When Co3GaGe3 in C2 is calculated with r2SCAN meta-GGA, the cell volume (28 atoms) is 381.6 Å³. When Cs2Tl3AgF12 in R-3m is calculated with r2SCAN meta-GGA, the cell volume (hexagonal axes, 54 atoms) is 1082 Å³. We ran PET-OMat-S+D3(BJ) (machine-learned potential) on eriochalcite (H4CuO2Cl2) and found that its cell volume is 212.6 Å³ and its number of formula units Z is 2. When B4PAs2Sb in Pmm2 is calculated with GFN1-xTB (tight binding), the cell volume is 108.6 Å³ and the number of formula units Z is 1.